Formula; Space group; Method; Molar heat capacity Cp at 300 K using the PBEsol functional [J/(mol K)]
ZrTiN2; R-3m, no. 166; PBEsol, quasi-harmonic to first order, at constant pressure; 78.8
Y4Ni2C5; Pmm2, no. 25; PBEsol, quasi-harmonic to first order, at constant pressure, with the electrons' part, if any; 223
praseodymium hexaboride (PrB6); Pm-3m, no. 221; PBEsol, quasi-harmonic to first order, at constant pressure; 97.3
Li4Ti11B6O12; P321, no. 150; PBEsol, quasi-harmonic to first order, at constant pressure, with the electrons' part, if any; 591